Q: What does PBEsol+SOC give for W3Ti (#71)?
A: The electron-phonon resistivity at 300 K is 12.0 μΩ·cm.

Task: estimate the r2SCAN result for InZn2MgLa (#119).
Answer: electron-phonon resistivity at 300 K 22.0 μΩ·cm

Task: estimate the PBEsol+SOC result for moncheite (PtTe2).
Answer: electron-phonon resistivity at 300 K 21.0 μΩ·cm

Q: What does r2SCAN give for ScZrRuRh (P4mm)?
A: The electron-phonon resistivity at 300 K is 11.8 μΩ·cm.

Q: What does r2SCAN give for AuRh2La2 (#65)?
A: The electron-phonon resistivity at 300 K is 50.0 μΩ·cm.

Task: estimate the r2SCAN result for 1T-CoTe2.
Answer: electron-phonon resistivity at 300 K 27.0 μΩ·cm

Q: What does r2SCAN give for Hf3BSe2 (#194)?
A: The electron-phonon resistivity at 300 K is 21.4 μΩ·cm.

Q: What does PBEsol give for TiTaNb2Mo4 (R-3m)?
A: The electron-phonon resistivity at 300 K is 10.3 μΩ·cm.